DFT results

At the r2SCAN level, SrNH (strontium imide) [No. 62] shows a modulus of the nitrogen nuclear quadrupole coupling e²Qq/h of 3.15 MHz, a highest-frequency N NQR line of 2.36 MHz, a Vzz at the H nucleus of 3.78 ×10²¹ V/m², a ηQ(H) of 0.03, a modulus of the hydrogen nuclear quadrupole coupling e²Qq/h of 0.261 MHz and a highest-frequency H NQR line of 0.198 MHz.